rhombohedral Ag3LaS3 (R-3) by Boltzmann equation in r²SCAN -> mean ratio of phonon line width to phonon frequency at 300 K (DFT-BTE, r2SCAN) 12.46 %
rhombohedral AsBi3Te6 (R3m) by Boltzmann equation in r²SCAN+rVV10 -> mean ratio of phonon line width to phonon frequency at 300 K (DFT-BTE, r2SCAN) 22.61 %